| formula | symmetry | theory | remark | result |
|---|---|---|---|---|
| RbLi₂SeCl | I4mm | PBEsol | - | volume of the conventional unit cell (10 atoms) 236.0 Å³; volume per atom 23.60 Å³ |
| RaAg | P6₃/mmc | r2SCAN+rVV10 | - | volume of the conventional unit cell (Z = 4) 346.6 Å³ |
| ZnSc₂GeO₆ | P3̄m1 | r2SCAN+D3(BJ)-ATM | - | volume of the conventional unit cell 117.8 Å³; number of atoms in the cell 10 |
| BaMgAsH | P3m1 | PBEsol | - | volume of the conventional unit cell (4 atoms) 85.44 Å³ |
| Ga3AlP2As2 | R3m | GFN1-xTB (tight binding) | - | volume of the conventional unit cell (hexagonal axes) 543.8 Å³; number of formula units Z 3 |
| h-BN | P63/mmc | LDA | - | volume of the conventional unit cell 35.01 Å³; number of atoms in the cell 4 |
| RuIrAgCu | P3m1 | r2SCAN | - | volume of the conventional unit cell 56.92 Å³; number of atoms in the cell 4 |
| ScSiTe3 | P-31m | PET-OMAD-S+D3(BJ) (machine-learned potential) | - | volume of the conventional unit cell (10 atoms) 270.6 Å³ |
| NbO(PO₄) | Pna2₁ | r2SCAN | - | volume of the conventional unit cell (Z = 4) 406.3 Å³; volume per atom 14.51 Å³ |
| HfTi₂V₆Mn₃ | Immm | r2SCAN | - | volume of the conventional unit cell 326.5 Å³; number of formula units Z 2 |
| Sr₂ScNbO₆ | P4/mmm | SevenNet-l3i5 (machine-learned potential) | - | volume of the conventional unit cell 137.9 Å³; number of atoms in the cell 10 |
| LiBaC₁₂ | P6/mmm | r2SCAN | - | volume of the conventional unit cell (Z = 1) 145.9 Å³; volume per atom 10.42 Å³ |
| Mg₄Au₄AlGa₃ | P4̄3m | HSE06 | - | volume of the conventional unit cell (12 atoms) 241.0 Å³ |
| EuWO4Cl | P-1 | r2SCAN | - | volume of the conventional unit cell 257.3 Å³; number of atoms in the cell 14 |
| HfZn | P4/nmm | SevenNet-l3i5 (machine-learned potential) | doubtful: it relaxed to a cell whose proportions differ from the given one's by over 8% | volume of the conventional unit cell 73.97 Å³; number of atoms in the cell 4 |
| pyrite-type SiP₂ | - | LDA | - | volume of the conventional unit cell (Z = 4) 182.4 Å³ |